## Sr2Lu2AgAuS6 [Amm2]
LDA results
remark: doubtful: it includes the strain energy of another functional's geometry
mixing energy relative to SrLuAuS₃ and SrLuAgS₃ in the Cmcm structure: -0.228 meV atom⁻¹